{"formula": "NaCd2Zn2P3", "sg": "R-3m, #166", "xc": "r2SCAN", "electron density-of-states effective mass [m_e]": 0.90, "effective density of states for electrons at room temperature [cm⁻³]": 2.2e+19, "CB1–CB2 separation [eV]": 0.68, "effective mass of holes [m_e]": 0.61, "m*_DOS,h [m_e]": 1.7, "effective density of states for holes at room temperature [cm⁻³]": 5.4e+19}
{"formula": "RbSmS4", "sg": "P4/nbm, #125", "xc": "r2SCAN+rVV10", "electron density-of-states effective mass [m_e]": 2.3, "effective density of states for electrons at room temperature [cm⁻³]": 8.8e+19, "CB1–CB2 separation [eV]": 0.39, "effective mass of holes [m_e]": 0.50, "m*_DOS,h [m_e]": 1.2, "effective density of states for holes at room temperature [cm⁻³]": 3.2e+19}
{"formula": "Na2Cr(AsO4)(CO3)", "sg": "P2_1/m, #11", "xc": "r2SCAN+U", "electron density-of-states effective mass [m_e]": 3.2, "effective density of states for electrons at room temperature [cm⁻³]": 1.5e+20, "separation between the lowest conduction band and the next one of the same spin [eV]": 0.08, "effective mass of holes [m_e]": 31, "m*_DOS,h [m_e]": 21, "effective density of states for holes at room temperature [cm⁻³]": 2.4e+21}
{"formula": "CsZn5Cl11", "sg": "C2/m", "xc": "r2SCAN+rVV10", "electron density-of-states effective mass [m_e]": 0.43, "effective density of states for electrons at room temperature [cm⁻³]": 7.1e+18, "CB1–CB2 separation [eV]": 0.81, "effective mass of holes [m_e]": 2.0, "m*_DOS,h [m_e]": 3.6, "effective density of states for holes at room temperature [cm⁻³]": 1.7e+20}
{"formula": "C12H15N5O5", "sg": "P-1, #2", "xc": "r2SCAN+rVV10", "electron density-of-states effective mass [m_e]": 6.0, "effective density of states for electrons at room temperature [cm⁻³]": 3.7e+20, "CB1–CB2 separation [eV]": 0.07, "effective mass of holes [m_e]": 9.2, "m*_DOS,h [m_e]": 7.7, "effective density of states for holes at room temperature [cm⁻³]": 5.4e+20}
{"formula": "Fr2Mg2S3", "sg": "C2/m, #12", "xc": "r2SCAN+rVV10", "electron density-of-states effective mass [m_e]": 0.28, "effective density of states for electrons at room temperature [cm⁻³]": 3.6e+18, "CB1–CB2 separation [eV]": 1.40, "effective mass of holes [m_e]": 2.7, "m*_DOS,h [m_e]": 4.8, "effective density of states for holes at room temperature [cm⁻³]": 2.7e+20}
{"formula": "C24H18BrCo2KO8", "sg": "P-1, #2", "xc": "r2SCAN+rVV10", "electron density-of-states effective mass [m_e]": 3.3, "effective density of states for electrons at room temperature [cm⁻³]": 1.5e+20, "CB1–CB2 separation [eV]": 0.10, "m*_DOS,h [m_e]": 22, "effective density of states for holes at room temperature [cm⁻³]": 2.7e+21, "splitting of the top two valence bands [eV]": 0.00}
{"formula": "ScSnTaO6", "sg": "P4_2nm, #102", "xc": "r2SCAN", "electron density-of-states effective mass [m_e]": 1.2, "effective density of states for electrons at room temperature [cm⁻³]": 3.2e+19, "CB1–CB2 separation [eV]": 1.03, "effective mass of holes [m_e]": 1.9, "m*_DOS,h [m_e]": 1.9, "effective density of states for holes at room temperature [cm⁻³]": 6.4e+19}
{"formula": "CuScW2O8", "sg": "C2/c, #15", "xc": "r2SCAN", "electron density-of-states effective mass [m_e]": 3.0, "effective density of states for electrons at room temperature [cm⁻³]": 1.3e+20, "CB1–CB2 separation [eV]": 0.28, "effective mass of holes [m_e]": 4.2, "m*_DOS,h [m_e]": 6.8, "effective density of states for holes at room temperature [cm⁻³]": 4.5e+20}
{"formula": "K3Cr(CN)6", "sg": "P2_1/c, #14", "xc": "r2SCAN", "electron density-of-states effective mass [m_e]": 1.9, "effective density of states for electrons at room temperature [cm⁻³]": 6.7e+19, "separation between the lowest conduction band and the next one of the same spin [eV]": 0.00, "separation between the spin-up and spin-down conduction band minima [eV]": 2.09, "effective mass of holes [m_e]": 35, "m*_DOS,h [m_e]": 14}
{"formula": "Ba2Mg2MnF10", "sg": "C2/m, #12", "xc": "r2SCAN+U", "electron density-of-states effective mass [m_e]": 0.36, "effective density of states for electrons at room temperature [cm⁻³]": 5.4e+18, "separation between the lowest conduction band and the next one of the same spin [eV]": 1.34, "separation between the spin-up and spin-down conduction band minima [eV]": 0.44, "effective mass of holes [m_e]": 34, "m*_DOS,h [m_e]": 8.9}
{"formula": "LiAgMn2Cl6", "sg": "R3, #146", "xc": "r2SCAN+U", "electron density-of-states effective mass [m_e]": 0.41, "effective density of states for electrons at room temperature [cm⁻³]": 6.7e+18, "separation between the lowest conduction band and the next one of the same spin [eV]": 0.35, "separation between the spin-up and spin-down conduction band minima [eV]": 0.01, "effective mass of holes [m_e]": 6.7, "m*_DOS,h [m_e]": 4.7}
{"formula": "Li3CuAl2O6", "sg": "C2/m, #12", "xc": "r2SCAN", "electron density-of-states effective mass [m_e]": 11, "effective density of states for electrons at room temperature [cm⁻³]": 9.5e+20, "separation between the lowest conduction band and the next one of the same spin [eV]": 0.02, "effective mass of holes [m_e]": 6.6, "m*_DOS,h [m_e]": 15, "effective density of states for holes at room temperature [cm⁻³]": 1.5e+21}
{"formula": "Ag2PdF6", "sg": "P42/mnm", "xc": "r2SCAN", "electron density-of-states effective mass [m_e]": 4.3, "effective density of states for electrons at room temperature [cm⁻³]": 2.2e+20, "CB1–CB2 separation [eV]": 0.00, "effective mass of holes [m_e]": 4.8, "m*_DOS,h [m_e]": 11, "effective density of states for holes at room temperature [cm⁻³]": 9.2e+20}
{"formula": "Li4CrAsO6", "sg": "C2, #5", "xc": "r2SCAN+U", "electron density-of-states effective mass [m_e]": 1.2, "effective density of states for electrons at room temperature [cm⁻³]": 3.3e+19, "separation between the lowest conduction band and the next one of the same spin [eV]": 0.46, "effective mass of holes [m_e]": 7.9, "m*_DOS,h [m_e]": 11, "effective density of states for holes at room temperature [cm⁻³]": 8.5e+20}
{"formula": "SrCoRuO6", "sg": "P312, #149", "xc": "r2SCAN+U", "electron density-of-states effective mass [m_e]": 4.0, "effective density of states for electrons at room temperature [cm⁻³]": 2e+20, "separation between the lowest conduction band and the next one of the same spin [eV]": 0.00, "effective mass of holes [m_e]": 5.3, "m*_DOS,h [m_e]": 5.6, "effective density of states for holes at room temperature [cm⁻³]": 3.3e+20}
{"formula": "C7H12NO5P", "sg": "P-1, #2", "xc": "r2SCAN+rVV10", "electron density-of-states effective mass [m_e]": 5.1, "effective density of states for electrons at room temperature [cm⁻³]": 2.9e+20, "CB1–CB2 separation [eV]": 0.04, "effective mass of holes [m_e]": 7.7, "m*_DOS,h [m_e]": 9.1, "effective density of states for holes at room temperature [cm⁻³]": 6.9e+20}
{"formula": "CmSeCl", "sg": "Pnma, #62", "xc": "r2SCAN", "electron density-of-states effective mass [m_e]": 0.77, "effective density of states for electrons at room temperature [cm⁻³]": 1.7e+19, "separation between the lowest conduction band and the next one of the same spin [eV]": 0.31, "effective mass of holes [m_e]": 1.0, "m*_DOS,h [m_e]": 1.4, "effective density of states for holes at room temperature [cm⁻³]": 4.1e+19}
{"formula": "C14H4N2O8Zn2", "sg": "P4_2/mnm, #136", "xc": "r2SCAN+rVV10", "electron density-of-states effective mass [m_e]": 14, "effective density of states for electrons at room temperature [cm⁻³]": 1.3e+21, "CB1–CB2 separation [eV]": 0.00, "effective mass of holes [m_e]": 11, "m*_DOS,h [m_e]": 14, "effective density of states for holes at room temperature [cm⁻³]": 1.3e+21}
{"formula": "TlBaVS4", "sg": "P2_1/m, #11", "xc": "r2SCAN+rVV10", "electron density-of-states effective mass [m_e]": 2.2, "effective density of states for electrons at room temperature [cm⁻³]": 8.4e+19, "CB1–CB2 separation [eV]": 0.07, "effective mass of holes [m_e]": 1.3, "m*_DOS,h [m_e]": 2.5, "effective density of states for holes at room temperature [cm⁻³]": 1e+20}
{"formula": "Rb2SnCl2F2", "sg": "I4/mmm, #139", "xc": "r2SCAN+rVV10", "electron density-of-states effective mass [m_e]": 1.1, "effective density of states for electrons at room temperature [cm⁻³]": 2.7e+19, "CB1–CB2 separation [eV]": 0.00, "effective mass of holes [m_e]": 0.51, "m*_DOS,h [m_e]": 1.4, "effective density of states for holes at room temperature [cm⁻³]": 4.2e+19}
{"formula": "MnP3O9", "sg": "P-1, #2", "xc": "r2SCAN+U", "electron density-of-states effective mass [m_e]": 12, "effective density of states for electrons at room temperature [cm⁻³]": 1e+21, "separation between the lowest conduction band and the next one of the same spin [eV]": 0.01, "effective mass of holes [m_e]": 50, "m*_DOS,h [m_e]": 13, "effective density of states for holes at room temperature [cm⁻³]": 1.2e+21}
{"formula": "La3Al2RhO9", "sg": "P-3m1, #164", "xc": "r2SCAN", "electron density-of-states effective mass [m_e]": 3.1, "effective density of states for electrons at room temperature [cm⁻³]": 1.4e+20, "CB1–CB2 separation [eV]": 0.00, "effective mass of holes [m_e]": 3.1, "m*_DOS,h [m_e]": 12, "effective density of states for holes at room temperature [cm⁻³]": 9.9e+20}
{"formula": "C12H13Br2N3Pd", "sg": "P-1, #2", "xc": "r2SCAN+rVV10", "electron density-of-states effective mass [m_e]": 8.2, "effective density of states for electrons at room temperature [cm⁻³]": 5.8e+20, "CB1–CB2 separation [eV]": 0.02, "effective mass of holes [m_e]": 17, "m*_DOS,h [m_e]": 12, "effective density of states for holes at room temperature [cm⁻³]": 9.9e+20}